First-principles data

optB88-vdW gives triclinic PtNb2S6 [P1] (remark: doubtful: it includes the strain energy of another functional's geometry) a formation energy of -1.01 eV/atom.